Calculated properties

Q: What does r²SCAN+U give for Mn2NaO4 (Imma) (remark: the magnetic order is undecided)?
A: The total spin moment is 7.0 μB/formula unit.

Q: What does r2SCAN meta-GGA give for NbN (niobium mononitride) (P4/nmm)?
A: The total spin moment is 0.00 μB/formula unit.